First-principles data

I41/amd TiO2(101) on P-4m2 AlInAs2(100) [zincblende (110)]
functional: r²SCAN+rVV10 with HSE06 band edges
E_v(TiO₂) - E_v(AlInAs₂): -2.46 eV
E_c(TiO₂) - E_c(AlInAs₂): -0.26 eV

Rb₂PtC₂ (101̄0) [P3̄m1] grown on CuInS₂ (103) [I4̄2d]
functional: r²SCAN+rVV10 with HSE06 band edges
E_v(Rb₂PtC₂) - E_v(CuInS₂): 0.637 eV
E_c(Rb₂PtC₂) - E_c(CuInS₂): 0.937 eV